Calculated properties

Task: estimate the hybrid DFT (HSE06) result for the 3d5/2 core orbital of indium in ordered In1.75Ga0.25O3 in C2/c.
Answer: binding energy from the valence band top 439.24 eV